{"formula": "BaVBr6", "sg": "R-3", "xc": "GAM", "remark": "doubtful: it relaxed to a cell whose proportions differ from the given one's by over 8%; another spin order may be lower", "net moment per formula unit [μB]": 1.00}
{"formula": "Zn7Sb2", "sg": "R-3m, No. 166", "xc": "r²SCAN+rVV10", "net moment per formula unit [μB]": 0.00}
{"formula": "CrZnO2", "sg": "R-3m, No. 166", "xc": "PBEsol", "remark": "another spin order may be lower", "net moment per formula unit [μB]": 2.51}
{"formula": "skippenite (Bi2TeSe2)", "xc": "r²SCAN+D4", "net moment per formula unit [μB]": 0.00}
{"formula": "BaPtAs", "sg": "P213", "xc": "r²SCAN+rVV10", "net moment per formula unit [μB]": 0.00}
{"formula": "KNa(NO3)2", "sg": "R-3, No. 148", "xc": "r²SCAN+rVV10", "net moment per formula unit [μB]": 0.00}
{"formula": "NbCoP", "sg": "P21/m", "xc": "r2SCAN", "net moment per formula unit [μB]": 0.00}
{"formula": "Rb2CaMnCl6", "sg": "Fm-3m, No. 225", "xc": "r²SCAN+U+rVV10", "net moment per formula unit [μB]": 0.00}